DFT results

Q: What does r2SCAN and r2SCAN+rVV10 give for MgSnSb2 in I-42d (remark: signs depend on the cell's orientation)?
A: The electronic term of the EO tensor element r63 is -7.61 pm/V and the electronic term of the EO tensor element r41 is -7.11 pm/V.

Task: estimate the r2SCAN+rVV10 result for ZnInSb2 in #122.
Answer: formation energy 0.0 eV/atom